DFT results

LuV2Zn4 in I4/mmm | r²SCAN | heat of formation: -0.27 eV atom⁻¹
ZrMo$_2$O$_8$ in No. 164 | HSE06+D3(BJ) | heat of formation: -2.37 eV atom⁻¹